DFT results

| Compound | Symmetry | Functional | Result |
|---|---|---|---|
| B1 Li1 O4 Si1 | I-4, no. 82 | SevenNet-0 (machine-learned potential) | cell volume 136.4 Å³; number of formula units Z 2 |
| Ag1 In1 La6 Zn4 | I4/mmm, no. 139 | HSE12 | cell volume 672.2 Å³; number of formula units Z 2 |
| N3 Nb2 Ta1 | R32, no. 155 | PET-MAD-S 1.6 (machine-learned potential) | cell volume (hexagonal axes) 195.7 Å³; number of formula units Z 3 |
| Cs1 Na1 S2 Zn1 | C2/c, no. 15 | r2SCAN meta-GGA | cell volume (20 atoms) 524.8 Å³ |
| Fr2PoCl4Br2 | I4/mmm | DFT (PBEsol) | cell volume (18 atoms) 624.7 Å³; volume per atom 34.71 Å³ |
| silver antimony selenide | R-3m, no. 166 | r²SCAN+rVV10 | cell volume (hexagonal axes, 12 atoms) 281.0 Å³ |
| Cd5 Hg1 Se2 Te4 | P3m1, no. 156 | DFT (PBE) | cell volume 410.4 Å³; number of formula units Z 1; volume per atom 34.20 Å³ |
| Mg1 Ni3 W1 Zn1 | I4/mmm, no. 139 | MACE-MPA-0 (machine-learned potential) | cell volume 314.5 Å³; number of atoms in the cell 24 |
| Ag1 Cu1 Hg1 Sn1 Te4 | I-4, no. 82 | r2SCAN meta-GGA | cell volume (Z = 2) 513.0 Å³ |
| Ba1 La1 Pt2 | Pmmn, no. 59 | r2SCAN meta-GGA | cell volume (8 atoms) 219.9 Å³ |
| Cd4 Mg8 S15 Se1 Zn4 | Cm, no. 8 | r²SCANh | cell volume (64 atoms) 1447 Å³ |
| stannite copper zinc germanium selenide | - | rev-vdW-DF2 | cell volume 355.4 Å³; number of formula units Z 2; volume per atom 22.21 Å³ |
| RbSrCuC4 | Pmm2 | HSE06 hybrid DFT | cell volume (7 atoms) 138.1 Å³ |
| Hg1 Mg1 Se2 | Cm, no. 8 | HSE06 hybrid DFT | cell volume 223.0 Å³; number of formula units Z 2 |
| Bi1 Br1 Cd1 O2 | Pnma, no. 62 | HSE06+D3 | cell volume 418.4 Å³; number of atoms in the cell 20; volume per atom 20.92 Å³ |
| hafnium titanate | Pmc21, no. 26 | DFT (PBEsol) | cell volume (12 atoms) 219.4 Å³ |
| W3Re | Immm | DFT (PBEsol) | cell volume 123.3 Å³; number of atoms in the cell 8; volume per atom 15.41 Å³ |
| zincblende beryllium sulfide | F-43m, no. 216 | DFT (PBEsol) | cell volume 113.4 Å³; number of formula units Z 4 |
| Bi3 Ge4 Sc1 Te10 | Pm, no. 6 | r2SCAN meta-GGA | cell volume 587.9 Å³; number of formula units Z 1; volume per atom 32.66 Å³ |
| AgZn2InPo4 | I-42m | r2SCAN meta-GGA | cell volume (16 atoms) 551.4 Å³ |
| NiAs-type CoS | P63/mmc | PET-OMAD-S (machine-learned potential) | cell volume 47.44 Å³; number of atoms in the cell 4; volume per atom 11.86 Å³ |
| Cl1 Cs1 K1 O2 | Cm, no. 8 | SevenNet-0 (machine-learned potential) | cell volume (Z = 2) 290.2 Å³ |
| Br1 Cl4 Cs2 I1 Th1 | I4mm, no. 107 | MACE-MPA-0 (machine-learned potential) | cell volume (Z = 2) 763.4 Å³; volume per atom 42.41 Å³ |
| HgZn2Te3 | C2221 | r2SCAN meta-GGA | cell volume 736.1 Å³; number of formula units Z 4 |
| Co5 Cu1 | P-6m2, no. 187 | SevenNet-l3i5 (machine-learned potential) | cell volume 66.25 Å³; number of formula units Z 1 |
| magnesium telluride | Cmc21, no. 36 | DFT (PBEsol) | cell volume 267.3 Å³; number of atoms in the cell 8 |
| Ba1 K12 S25 Sb1 Y13 | P1, no. 1 | r2SCAN meta-GGA | cell volume (Z = 1) 1369 Å³ |
| cesium aluminate | I41/amd, no. 141 | HSE06 hybrid DFT | cell volume (Z = 4) 268.7 Å³ |
| Fe1 O7 Sb1 Y2 | Imma, no. 74 | r2SCAN meta-GGA | cell volume 535.5 Å³; number of formula units Z 4; volume per atom 12.17 Å³ |
| Fe3 Pt1 | P2/m, no. 10 | PET-OMat-S (machine-learned potential) | cell volume 52.05 Å³; number of formula units Z 1; volume per atom 13.01 Å³ |
| K2 Pd3 Te4 | Fmmm, no. 69 | r2SCAN meta-GGA | cell volume 1101 Å³; number of formula units Z 4 |
| face-centered cubic nickel | - | DFT (PBEsol) | cell volume 41.52 Å³; number of atoms in the cell 4 |